Simulation summary

Cu on Zn's site in ZnBr2 (I41/acd) (in the growth that favours it most) was studied in r2SCAN+rVV10 with HSE06 band edges, where its defect formation energy at the valence band maximum (q = +1) equals 1.01 eV, its defect formation energy at the valence band maximum (q = 0) equals 1.36 eV and its defect formation energy at the valence band maximum (q = -1) equals 3.43 eV. A La interstitial in α-La₂WO₆ (in the growth regime where the defect forms most readily) was studied in r2SCAN with HSE06 band edges (remark: further charges may be stable), where its defect formation energy at the valence band maximum (q = +3) equals -8.59 eV, its defect formation energy at the valence band maximum (q = +2) equals -5.34 eV and its defect formation energy at the valence band maximum (q = +1) equals -1.10 eV. Within r2SCAN with HSE06 band edges, an Y interstitial in T-YTaO₄ (in the growth regime where the defect forms most readily) (remark: further charges may be stable) is found to have a defect formation energy at the valence band maximum (q = +3) of -5.76 eV and a defect formation energy at the valence band maximum (q = +2) of -1.77 eV. Within r2SCAN+rVV10 with HSE06 band edges, antisite Sn on the S sublattice in HfSnS₃ (Pnma) (Wyckoff position 4c at (0.17, 0.25, 0.49), growth conditions giving the defect its lowest formation energy) (remark: further charges may be stable) is found to have a defect formation energy at the valence band maximum (q = +4) of -0.24 eV, a defect formation energy at the valence band maximum (q = +3) of 0.30 eV, a defect formation energy at the valence band maximum (q = +2) of 0.94 eV, a defect formation energy at the valence band maximum (q = +1) of 1.78 eV, a defect formation energy at the valence band maximum (q = 0) of 2.83 eV and a defect formation energy at the valence band maximum (q = -1) of 3.86 eV. Within r2SCAN with HSE06 band edges, a N monovacancy in BeGeN₂ (Pna2₁) (Wyckoff position 4a at (0.07, 0.12, 0.37), chemical potentials set by the host's decomposition phases) (remark: further charges may be stable) is found to have a defect formation energy at the valence band maximum (q = +1) of -0.27 eV, a defect formation energy at the valence band maximum (q = 0) of 2.87 eV and a defect formation energy at the valence band maximum (q = -1) of 6.71 eV. Substitutional Cl on the O site in C₁₂H₆Li₂O₄ (P2₁/c) (Wyckoff position 4e at (0.08, 0.04, 0.69), chemical potentials fixed by the host's decomposition products) was studied in r2SCAN+rVV10 with HSE06 band edges (remark: further charges may be stable), where its defect formation energy at the valence band maximum (q = 0) equals 2.73 eV. Substitutional F on the Se site in ordered AgAlSe₁.₅S₀.₅ (C2) (2a site (0, 0.71, 0), most favorable growth conditions for the defect) was studied in r2SCAN with HSE06 band edges, where its defect formation energy at the valence band maximum (q = +1) equals 0.40 eV, its defect formation energy at the valence band maximum (q = 0) equals 2.70 eV and its defect formation energy at the valence band maximum (q = -1) equals 4.07 eV. Substitutional F on the S site in MoSeS (P-3m1) (in the growth regime where the defect forms most readily) was studied in r2SCAN+rVV10 with HSE06 band edges, where its defect formation energy at the valence band maximum (q = +1) equals 0.91 eV, its defect formation energy at the valence band maximum (q = 0) equals 1.43 eV and its defect formation energy at the valence band maximum (q = -1) equals 2.74 eV. Zn on In's site in wurtzite InP (P63mc) (in the growth that favours it most) was studied in r2SCAN+rVV10 with HSE06 band edges, where its defect formation energy at the valence band maximum (q = 0) equals 0.93 eV and its defect formation energy at the valence band maximum (q = -1) equals 0.99 eV. Al on Si's site in Si2ON2 (Cmc21) (in the growth that favours it most) was studied in r2SCAN with HSE06 band edges (remark: further charges may be stable), where its defect formation energy at the valence band maximum (q = 0) equals 2.43 eV and its defect formation energy at the valence band maximum (q = -1) equals 3.85 eV. Within r2SCAN with HSE06 band edges, a B monovacancy in Ba₂BN₂F (Pnma) (in the growth regime where the defect forms most readily) is found to have a defect formation energy at the valence band maximum (q = -3) of 10.92 eV. Substitutional Zr on the Y site in Y₂Mo₃O₁₂ (P-42₁m) (in the growth regime where the defect forms most readily) was studied in r2SCAN with HSE06 band edges (remark: further charges may be stable), where its defect formation energy at the valence band maximum (q = +1) equals -2.64 eV and its defect formation energy at the valence band maximum (q = 0) equals 1.14 eV. Substitutional Bi on the Pb site in orthorhombic PbZrO₃ (4h position, fractional coordinates 0.19, 0.12, 0.5, optimal growth conditions for forming this defect) was studied in r2SCAN with HSE06 band edges, where its defect formation energy at the valence band maximum (q = +1) equals -1.96 eV, its defect formation energy at the valence band maximum (q = 0) equals 1.29 eV, its defect formation energy at the valence band maximum (q = -1) equals 4.58 eV, its defect formation energy at the valence band maximum (q = -2) equals 8.04 eV and its defect formation energy at the valence band maximum (q = -3) equals 11.25 eV. A S monovacancy in ordered CuInSe₀.₅S₁.₅ (C2) (Wyckoff position 4c at (0.25, 0.74, 0.72), growth conditions giving the defect its lowest formation energy) was studied in r2SCAN with HSE06 band edges, where its defect formation energy at the valence band maximum (q = 0) equals 1.08 eV and its defect formation energy at the valence band maximum (q = -1) equals 2.83 eV. N vacancy in baddeleyite-type NbON (P21/c) (in equilibrium with the phases into which the crystal would decompose) was studied in r2SCAN with HSE06 band edges (remark: further charges may be stable), where its defect formation energy at the valence band maximum (q = +3) equals -4.29 eV, its defect formation energy at the valence band maximum (q = +2) equals -2.80 eV and its defect formation energy at the valence band maximum (q = +1) equals -1.34 eV. Within r2SCAN+rVV10 with HSE06 band edges, substitutional Na on the K site in antifluorite K₂PtCl₆ (Fm-3m) (Δμ from equilibrium with the host's decomposition products) is found to have a defect formation energy at the valence band maximum (q = 0) of 0.66 eV.